Compound	Symmetry	Case	Method	Remark	Result
Sc2FeAl3	R-3m	-	r2SCAN	-	calculated VBM–CBM gap 0.00 eV
monoclinic MgNiFe4O8	C2/m, monoclinic	temp. 600 K	r²SCAN+U	-	a-axis κ_ph within one 100 nm crystallite 6.4 W/(m K); lattice contribution to the thermal conductivity along b within one grain of size 100 nm 7.1 W/(m K); phonon thermal conductivity in the c direction inside one 100 nm grain 6.4 W/(m K)
GdHIF	R-3m	-	r²SCAN+rVV10	-	modulus of the hydrogen nuclear quadrupole coupling e²Qq/h 0.031 MHz; max. NQR freq. (H) 0.023 MHz; electric field gradient (EFG) V_zz at iodine nuclei 6.36 ×10²¹ V/m²; electric field gradient asymmetry η at the iodine nucleus 0.01; modulus of the iodine nuclear quadrupole coupling e²Qq/h 106 MHz; max. NQR freq. (I) 31.7 MHz
orthorhombic SrCa2Zn4	Immm, orthorhombic	-	r2SCAN	-	calculated VBM–CBM gap 0.00 eV
Y2Ga7	P-3m1	-	r2SCAN	-	second-order elastic constant C11 114 GPa; second-order elastic constant C12 61.0 GPa; second-order elastic constant C13 51.8 GPa; second-order elastic constant C33 156 GPa; second-order elastic constant C44 44.7 GPa; second-order elastic constant C14 -17.8 GPa
TlCrMo2O8	Pnma	-	r²SCAN+U	-	magnetization M 0.00 μB/atom
rhombohedral zinc indate (ZnIn2O4)	R3m, rhombohedral	-	r²SCAN+D3(BJ)	-	lowest optical phonon frequency at Γ (imaginary shown as negative) 75.99 cm-1
monoclinic C12H10MnN2O6	C2/c, monoclinic	-	r²SCAN+rVV10 and HSE06	-	position of the strongest infrared absorption band 3453 cm-1; IR intensity of the most intense mode 2877 km/mol; infrared intensity sum 13866 km/mol; frequency of the highest polar LO mode 3479 cm-1
tetragonal Ti4RhIr3	I4/mmm, tetragonal	-	r2SCAN	-	shear modulus G 81.2 GPa; E 219 GPa; negative ratio of transverse to axial strain 0.34; D_calc 12.2 g/cm³; bulk modulus under hydrostatic loading 235 GPa; A_U 0.25
monoclinic TcClF3	Pc, monoclinic	-	r²SCAN+rVV10	-	D_calc 3.78 g/cm³; E_compound − E_competing phases 102 meV atom⁻¹; crystal binding energy relative to isolated atoms 4.07 eV atom⁻¹
rhombohedral Mg2AlCr3S8	R-3m, rhombohedral	temp. 600 K	r2SCAN	-	κ_lat (a axis) 8.6 W/(m K); lattice thermal conductivity along the b axis 8.6 W/(m K); lattice thermal conductivity along the c axis 7.7 W/(m K)
monoclinic Y2Mo4O15	P2_1/c, monoclinic	substitutional C on the O site (C_O), Wyck. 4e, frac. coords [0.26, 0.64, 0.38]	HSE06	further charges may be stable	trap level E_t − E_v (4+/3+) 2.13 eV; trap depth E_c − E_t (4+/3+) 2.67 eV; trap level E_t − E_v (3+/2+) 2.40 eV; trap depth E_c − E_t (3+/2+) 2.40 eV; trap level E_t − E_v (2+/1+) 3.00 eV; trap depth E_c − E_t (2+/1+) 1.80 eV
orthorhombic AgHg2InTe2Se2	Fmm2, orthorhombic	-	LDA	doubtful: it includes the strain energy of another functional's geometry	ΔE_mix vs. I-42m AgHg2InSe4 and I-42m AgHg2InTe4 11.94 meV atom⁻¹
monoclinic Co15GaB16	Cm, monoclinic	-	r2SCAN	-	B_0 308 GPa
monoclinic Ca2HoTaO6	P2_1/c, monoclinic	-	GW (G0W0@r²SCAN)	4f levels left out	calculated minimum direct band gap 6.45 eV; VBM quasiparticle weight Z 0.77; CBM quasiparticle weight Z 0.82; calculated band-gap energy (incl. SOC) 6.32 eV; calculated min. direct gap (incl. SOC) 6.34 eV
monoclinic LaPuBr5	P2_1/m, monoclinic	-	r²SCAN+rVV10	-	E_hull 21 meV atom⁻¹; crystal binding energy relative to isolated atoms 4.26 eV atom⁻¹; D_calc 5.85 g/cm³; ΔE_f with SOC -2.035 eV atom⁻¹
chalcopyrite zinc silicon arsenide	-	Zn vacancy (V_Zn)	r²SCAN with HSE06 band edges	further charges may be stable	unpaired electron number in the q = -1 state 1; unpaired electron number in the q = -2 state 0.00
wurtzite zinc oxide	P6_3mc, hexagonal	Sn-Sn pair (Sn_Zn–Sn_Zn)	HSE06	-	net magnetic moment of the defect with charge +2 0 μ_B
orthorhombic LaRhGa4	Pmma, orthorhombic	-	r²SCAN+rVV10	-	volume 18.7 Å3/atom
orthorhombic NbVO5	Pnma, orthorhombic	substitutional C on the O site (C_O) (site 3 of 4), 1 out of 20	PBEsol+DMFT	-	largest long-lived d-shell local moment in the paramagnetic state 0.279 μ_B; largest instantaneous d-electron local moment 1.531 μ_B
tetragonal AgPbOBr	P4/nmm, tetragonal	-	r²SCAN+rVV10	-	in-plane (ab) electron effective mass 0.28 mₑ; c-axis electron effective mass 0.32 mₑ
rhombohedral LaAu	R-3m, rhombohedral	-	PET-OMat-S (machine-learned potential)	doubtful: it relaxed to a cell whose proportions differ from the given one's by over 8%	G_Hill 9.48 GPa; E_Hill 26.95 GPa; energy relative to the Pnma phase 113.0 meV atom⁻¹; VRH Poisson's ratio 0.421; longitudinal sound speed in the polycrystalline material 2.745 km/s; aggregate shear-wave velocity V_S 1.016 km/s
tetragonal La4Pd3O8	I4/mmm, tetragonal	biaxially strained by +0.8% in the (001) plane	PBEsol+DMFT	-	largest long-lived d-shell local moment in the paramagnetic state 0.240 μ_B; largest instantaneous d-electron local moment 0.945 μ_B; quasiparticle mass enhancement 1.859
orthorhombic SrYAgTe2S	Cmcm, orthorhombic	hole transport	r²SCAN+SOC	The undoped crystal's own electrons and holes change the coefficient by 10 μV/K or more up to 10¹⁸ per cm³ at 900 K, and the second set's often at heavier doping and lower temperature too. Those values hang on the gap, and on giving electrons and holes the same relaxation time. r2SCAN usually makes a gap too narrow. HSE06 gives these bands a gap of 1.39 eV	(PF/τ)_max (300 K) 7.3 ×10¹⁰ W/(m K² s); (PF/τ)_max (600 K) 17 ×10¹⁰ W/(m K² s); (PF/τ)_max (900 K) 26 ×10¹⁰ W/(m K² s)
monoclinic NaTlIn2I4	P2/m, monoclinic	-	r²SCAN+rVV10	-	energy separation between the two highest valence bands 1.55 eV
Sn2AsS	R-3m	-3.6% uniaxial strain along [11-20], other dimensions held	r2SCAN	-	lowest optical phonon frequency at Γ (imaginary shown as negative) 15.38 cm-1
orthorhombic K2CuBr3	Pnma, orthorhombic	-	r²SCAN+rVV10	-	shear modulus G 11.0 GPa; E 28.1 GPa; negative ratio of transverse to axial strain 0.28; D_calc 3.65 g/cm³; bulk modulus under hydrostatic loading 21.2 GPa; A_U 0.16
cubic Sr2CaRhO6	Fm-3m, cubic	-	r²SCAN+SOC	-	orbital magnetic moment of oxygen with spins along the a axis 0.004 μ_B
Ba3Cu2Au4	C2/m	-	r2SCAN	-	second-order elastic constant C11 74.3 GPa; second-order elastic constant C12 41.6 GPa; second-order elastic constant C13 30.7 GPa; second-order elastic constant C22 89.7 GPa; second-order elastic constant C23 42.6 GPa; second-order elastic constant C33 76.5 GPa
La2Rh4Sn3Ge	P-4m2	119Sn Mössbauer spectrum	r2SCAN	-	⟨δ⟩ relative to CaSnO3 or SnO2 1.69 mm/s
rhombohedral Ca4Ag2AuZn	R-3m, rhombohedral	-	r2SCAN	-	N(E_F) including spin-orbit coupling 0.71 per eV per atom
NiMnV4O12	C2	-	HSE06	-	calculated minimum direct band gap 2.75 eV